Computed values

TaFeNi2 [P4/mmm] by r2SCAN -> Ta spin moment magnitude (with SOC) 0.35 μB, Fe spin moment magnitude (with SOC) 1.89 μB, Ni spin moment magnitude (with SOC) 0.16 μB, total spin magnetization with SOC 0.94 μB per formula unit